* Si2Ge3C (No. 44), +1% equibiaxial strain in (001), other strain components zero: HSE06 lowest optical phonon at the zone centre (negative if imaginary) 108.5 cm⁻¹
* PtRh2Te2 (No. 72): r2SCAN electrons per atom (filled shells, Pt 5d) 8.9, band centre from the Fermi level (filled shells, Pt 5d) -3.79 eV, electrons per atom (filled shells, Rh 4d) 8.4, band centre from the Fermi level (filled shells, Rh 4d) -2.33 eV, electrons per atom (filled shells, Te 5s) 1.7, band centre from the Fermi level (filled shells, Te 5s) -12.70 eV
* Li7NpS6 (No. 146): r2SCAN electron density of states mass 7.5 m_e, effective density of conduction states at 300 K 5.1e+20 per cm³, distance to the next conduction band of its spin 0.01 eV, distance to the conduction bottom of the other spin 0.92 eV, hole mass 5.7 m_e, hole density of states mass 8.0 m_e
* CaCuZnGa2 (No. 119): r2SCAN field gradient Vzz (Ga) 1.61 ×10²¹ V/m², field gradient's asymmetry (Ga) 0.10, quadrupole coupling size (Ga) 6.66 MHz, highest NQR line (Ga) 3.33 MHz
* Y6As2Sb3Bi (No. 2), neutral yttrium vacancy (next to 2 As, 1 Bi and 3 Sb), periodic cell with 36 atoms: OFR2 density of states within about 0.4 eV of the Fermi level 0.291 states/eV per atom
* monolayer MoSi2N4 on a TiTe2 electrode: r2SCAN+rVV10 unrelaxed work of separation 0.278 J/m², spacing 3.54 Å, work function of the contact 5.02 eV, change of vacuum level on adding the sheet -0.162 eV
* samsonite (Ag4MnSb2S6): r2SCAN and PBEsol+U strongest infrared line 173 cm-1, strongest infrared line's intensity 528 km/mol, total infrared intensity 3849 km/mol, highest polar longitudinal frequency 340 cm-1
* Sr2OS (R-3m): PBEsol lowest optical phonon at the zone centre (negative if imaginary) 101.9 cm⁻¹, mean lattice thermal conductivity at 300 K 2.974 W/(m K), lattice thermal conductivity across the c axis at 300 K 2.595 W/(m K), lattice thermal conductivity along the c axis at 300 K 3.732 W/(m K), mean lattice thermal conductivity at 300 K with a single isotope of each element 2.979 W/(m K)